Simulation summary

DFT (PBEsol) run on zinc-blende AlP [F-43m], +2.25% [001]/[110] shear strain (remark: without LO-TO splitting) finished: ω_max(Γ) = 437 1/cm; vs measured: unstrained AlP (zincblende, F-43m): zone-centre TO phonon 54.62 meV (300 K)